Computed values

When Be(0001) on top of KBr(110) is calculated with r2SCAN+rVV10 (remark: this method failed a lab check: a work of adhesion's change between two substrates), the separation work is 0.27 J/m^2, the work of adhesion Wad (at most 2γ_metal) is 0.27 J/m^2 and the contact angle θ is 150 °.